Compound & Space group & Method & Result \\
\hline
BaCdS2 & Pnma & r2SCAN+rVV10 & unit cell volume (16 atoms) 421.4 Å³ \\
KSbTe & P4/nmm & r2SCAN+rVV10 & unit cell volume 213.8 Å³; number of atoms in the cell 6 \\
C40 NbSi2 & P6222 & r2SCAN+rVV10 & unit cell volume 130.4 Å³; number of formula units Z 3 \\
Rb3Ga2As2 & Immm & DFT-r2SCAN & unit cell volume 454.2 Å³; number of atoms in the cell 14; volume per atom 32.44 Å³ \\
GeSiO4 & P-421m & rigid-ion Morse (force field) & unit cell volume (12 atoms) 106.6 Å³ \\
Li5Si & P6/mmm & DFT-r2SCAN & unit cell volume 93.90 Å³; number of formula units Z 1 \\
aluminium antimonide & - & PET-MAD-S 1.6+D3(BJ) (machine-learned potential) & unit cell volume (8 atoms) 232.9 Å³ \\
Fe13Mn3 & P4/mmm & PET-OMat-S (machine-learned potential) & unit cell volume 180.0 Å³; number of formula units Z 1 \\
CuAgCdGeS2Te2 & P1 & MACE-MPA-0 (machine-learned potential) & unit cell volume 211.4 Å³; number of formula units Z 1; volume per atom 26.42 Å³ \\
In3MoO6 & R3 & HSEsol & unit cell volume (hexagonal axes) 365.4 Å³; number of formula units Z 3; volume per atom 12.18 Å³ \\
Al4SbN3 & Cm & DFT-PBEsol & unit cell volume (16 atoms) 237.2 Å³ \\
Pt4Bi3Sb5 & Pm & DFT-r2SCAN & unit cell volume 299.3 Å³; number of atoms in the cell 12 \\
Zr3Ni2Si4 & C2/m & r2SCAN+rVV10 & unit cell volume 274.3 Å³; number of formula units Z 2 \\
Ca6Ni5O15 & P21 & r2SCAN+U & unit cell volume (52 atoms) 592.8 Å³; volume per atom 11.40 Å³ \\
LaAuZn2In & F222 & DFT-PBEsol & unit cell volume (Z = 4) 415.8 Å³; volume per atom 20.79 Å³ \\
LaCoNiP2 & I-4m2 & DFT-r2SCAN & unit cell volume (Z = 2) 161.3 Å³; volume per atom 16.13 Å³ \\
Al8BC6N & P3m1 & r2SCAN+rVV10 & unit cell volume (16 atoms) 179.4 Å³ \\
TaVN2 & P-3m1 & DFT-PBEsol & unit cell volume (12 atoms) 115.1 Å³ \\
LiGaGeSe4 & I-4 & DFT-r2SCAN & unit cell volume 348.3 Å³; number of atoms in the cell 14 \\
CsSrBi & P-62m & r2SCAN+rVV10 & unit cell volume 409.8 Å³; number of formula units Z 3 \\
Be2MgZn5S8 & Amm2 & DFT-HSE06 & unit cell volume 596.7 Å³; number of formula units Z 2 \\
CoFe4GaO8 & P21 & r2SCAN+U & unit cell volume 297.1 Å³; number of atoms in the cell 28 \\
Li3Au2Tl & P4/mmm & DFT-r2SCAN & unit cell volume 99.42 Å³; number of formula units Z 1 \\
Hf4Fe2In5 & P2/m & DFT-r2SCAN & unit cell volume (Z = 1) 221.0 Å³ \\
α-MgH2 & P42/mnm & PET-MAD-S 1.6 (machine-learned potential) & unit cell volume 60.01 Å³; number of atoms in the cell 6 \\
CaNi4O8 & P6_3/mmc & r2SCAN+U+rVV10 & unit cell volume 612.6 Å³; number of formula units Z 4 \\
Ga4Si2As2TeSe3 & P3m1 & vdW-DF3-opt2 & unit cell volume (12 atoms) 299.4 Å³ \\
tetragonal perovskite strontium tin oxide & - & MACE-MPA-0 (machine-learned potential) & unit cell volume 274.3 Å³; number of formula units Z 4 \\
MoCoSi & Pnma & DFT-PBEsol & unit cell volume (Z = 4) 147.2 Å³ \\
tetrapalladium sulfide & P-42_1c & DFT-PBEsol & unit cell volume 144.2 Å³; number of atoms in the cell 10 \\
Zn7Ga & I4/mmm & DFT-r2SCAN & unit cell volume (16 atoms) 235.2 Å³ \\
VSi & F-43m & DFT-PBE & unit cell volume 169.1 Å³; number of atoms in the cell 8 \\